Computed values

ordered Ba₀.₅Sr₀.₅MoO₄ [I-4] by DFT-LDA → cell volume 354.1 Å³, number of atoms in the cell 24, volume per atom 14.75 Å³
PbHg6Se7 [R3m] by PBE+D3 → cell volume V (hexagonal axes, Z = 3) 1325 Å³
CuAl₂O₃(OH) [Cm] by r2SCAN+D4 → unit cell volume (Z = 2) 143.4 Å³
Nb₃RuMo₄ [P4/mmm] by DFT-LDA → volume of the conventional unit cell 125.0 Å³, number of atoms in the cell 8
GeSnSTe [C2/m] by SevenNet-l3i5 (machine-learned potential) → cell volume 416.7 Å³, number of formula units Z 4, volume per atom 26.05 Å³
NiVP₂ [P6₃/mmc] by DFT-LDA → volume of the conventional unit cell (Z = 2) 98.77 Å³, volume per atom 12.35 Å³
CdIn₂SiAs₄ [I-4] by r²SCAN → volume of the unit cell (Z = 2) 418.9 Å³, volume per atom 26.18 Å³
rutile MgF₂ [P4₂/mnm] by HSE → unit-cell volume (6 atoms) 65.82 Å³
Na₂HfWO₆ [R-3] by MACE-MPA-0 (machine-learned potential) → unit cell volume (hexagonal axes) 373.5 Å³, number of formula units Z 3
SrZn₂Y [Fm-3m] by WC → cell volume (16 atoms) 388.7 Å³, volume per atom 24.29 Å³
α-GeSe [Pnma] by r2SCAN+D4 → cell volume (8 atoms) 191.6 Å³, volume per atom 23.95 Å³
SrH₂ [Fm-3m] by GGA-PBEsol → conventional cell volume (12 atoms) 194.4 Å³
Sm5ZnBi3 [P63/mcm] by r²SCAN → unit-cell volume 511.6 Å³, number of formula units Z 2
In₃AlN₃Sb [Pmm2] by BLYP → conventional cell volume 159.8 Å³, number of formula units Z 1
KCrPO₄ [Pmn2₁] by r2SCAN+U → cell volume V (14 atoms) 212.9 Å³
ZrIr₂Sn [Cmcm] by PET-OMAD-S (machine-learned potential) → unit-cell volume 281.4 Å³, number of formula units Z 4
Cu₃AuN [Pm-3m] by GGA-PBEsol → cell volume V 58.71 Å³, number of atoms in the cell 5
OsTe2 [Pa-3] by MS2 → conventional cell volume (Z = 4) 259.1 Å³
La₄PtO₈ [Cmmm] by GGA-PBEsol → unit cell volume (Z = 2) 366.6 Å³
Ti₃MoRu₃Co [P4mm] by DFT-LDA (remark: doubtful) → unit-cell volume 107.8 Å³, number of formula units Z 1
FeSc₃O₆ [Pcca] by r2SCAN+U → unit cell volume (80 atoms) 922.4 Å³, volume per atom 11.53 Å³
TiMoAl₂Si₂ [P4/mmm] by r²SCAN → conventional cell volume (6 atoms) 88.44 Å³
PbGe [F-43m] by PET-OMat-S (machine-learned potential) → cell volume (8 atoms) 268.3 Å³
LaRhAuGe2 [P4/nmm] by r²SCAN → unit cell volume 197.8 Å³, number of atoms in the cell 10, volume per atom 19.78 Å³